First-principles data

r2SCAN+rVV10, calibrated gives CoLi4SbO6 (#5) an isomer shift of ¹²¹Sb of 7.45 mm/s.